BaSrMgAs2 (Cmc21) | r2SCAN+rVV10 and r2SCAN | C<sub>44</sub> 23.8 GPa | C<sub>55</sub> 33.6 GPa | C<sub>66</sub> 36.5 GPa
HfZrO<sub>4</sub> (HZO) (Pc), aluminum at the hafnium position next to silicon at the hafnium position, chemically ordered alloy | HSE06 hybrid DFT | total magnetic moment in charge state 0 1 μ_B | total magnetic moment in charge state -1 0 μ_B
HfAg<sub>2</sub>In (F-43m) | r2SCAN meta-GGA | V/N 19.2 A^3/atom
LaAg<sub>5</sub>In<sub>2</sub> (P2<sub>1</sub>/m) | r2SCAN meta-GGA | formation energy -0.22 eV atom⁻¹